LaPt<sub>2</sub>Cu (Cmmm)
functional: PBEsol
conventional cell volume: 142.3 Å³
number of atoms in the cell: 8

K2Pt8Zn (R-3m)
functional: r²SCAN
unit cell volume (hexagonal axes, Z = 9): 1746 Å³

HfMn2O6 (P-31m)
functional: r2SCAN+rVV10
remark: not the ground state
volume of the unit cell (9 atoms): 91.44 Å³
volume per atom: 10.16 Å³

PbGeO<sub>3</sub> (Pm-3m)
functional: r²SCAN
cell volume: 56.90 Å³
number of atoms in the cell: 5

KGdCuO3 (P21/m)
functional: r2SCAN+U+rVV10
cell volume (Z = 2): 179.0 Å³
volume per atom: 14.92 Å³

La<sub>10</sub>In<sub>3</sub>Sb<sub>3</sub> (P-62m)
functional: r²SCAN
unit cell volume: 548.0 Å³
number of atoms in the cell: 16
volume per atom: 34.25 Å³

Eu<sub>2</sub>Fe<sub>12</sub>Co<sub>5</sub> (R-3m)
functional: PBE+U
cell volume (hexagonal axes, Z = 3): 788.3 Å³
volume per atom: 13.83 Å³

AlTlBi<sub>2</sub> (I-42d)
functional: HSE06
cell volume (Z = 4): 577.5 Å³

B<sub>2</sub>AsSb (R3m)
functional: PBEsol
unit cell volume (hexagonal axes): 189.0 Å³
number of atoms in the cell: 12
volume per atom: 15.75 Å³

Mg<sub>4</sub>HfGeO<sub>8</sub> (F-43m)
functional: r²SCAN
cell volume (56 atoms): 602.3 Å³

PbHg<sub>2</sub>S<sub>3</sub> (C2)
functional: HSE06+D3
volume of the unit cell: 291.4 Å³
number of formula units Z: 2

Ni3Sn-type Mg<sub>0.75</sub>Cd<sub>0.25</sub>
functional: PET-OMat-S (machine-learned potential)
conventional cell volume (8 atoms): 174.9 Å³

Cs<sub>2</sub>PdSe<sub>4</sub> (C2/m)
functional: r2SCAN+rVV10
unit cell volume (Z = 2): 459.9 Å³
volume per atom: 32.85 Å³

KBe<sub>6</sub>I<sub>13</sub> (R-3)
functional: r2SCAN+rVV10
conventional cell volume (hexagonal axes, 60 atoms): 1951 Å³

Pb (Fm-3m)
functional: rSCAN
unit cell volume (4 atoms): 124.3 Å³

Pb<sub>5</sub>SSe<sub>2</sub>Te<sub>2</sub> (Imm2)
functional: revPBE
unit cell volume (20 atoms): 653.9 Å³
volume per atom: 32.70 Å³